{"compound": "HfSiO4", "space_group": "Cmmm", "method": "HSE06", "cell volume V (Z = 2) [Å³]": 120.4, "volume per atom [Å³]": 10.03}
{"compound": "α-SrUO4", "method": "PBEsol", "cell volume V (hexagonal axes) [Å³]": 242.2, "number of atoms in the cell": 18}
{"compound": "Pb6S5", "space_group": "C2/m", "method": "r2SCAN+SOC", "cell volume V [Å³]": 607.9, "number of formula units Z": 2}
{"compound": "CuSrGe", "space_group": "P-6m2", "method": "PET-MAD-S 1.6 (machine-learned potential)", "cell volume V [Å³]": 69.97, "number of formula units Z": 1}
{"compound": "SnGe4S6", "space_group": "F-43m", "method": "r2SCAN", "cell volume V (44 atoms) [Å³]": 1346}
{"compound": "L12 Rh3Ta", "method": "PBE", "cell volume V (Z = 1) [Å³]": 58.92, "volume per atom [Å³]": 14.73}
{"compound": "GeSi4C", "space_group": "Imm2", "method": "PBE", "cell volume V [Å³]": 209.0, "number of formula units Z": 2}
{"compound": "hexagonal NiMnGe", "method": "PET-OMat-S (machine-learned potential)", "cell volume V (6 atoms) [Å³]": 75.38}
{"compound": "Zn2Hg2S3Se", "space_group": "P3m1", "method": "SevenNet-0 (machine-learned potential)", "cell volume V [Å³]": 194.5, "number of atoms in the cell": 8}
{"compound": "InAu2", "space_group": "I4/mmm", "method": "r2SCAN", "cell volume V [Å³]": 116.4, "number of formula units Z": 2}
{"compound": "SnCdTlKTe4", "space_group": "I222", "method": "PBEsol", "cell volume V (Z = 2) [Å³]": 511.0, "volume per atom [Å³]": 31.93}
{"compound": "Sm2Mn3Sb4S12", "space_group": "C2/m", "method": "HSE06", "cell volume V [Å³]": 934.5, "number of formula units Z": 2}